RbMgSbCl6 in F-43m was studied in r2SCAN+rVV10, where its quadrupole coupling of ¹²¹Sb equals 0.00 mm/s.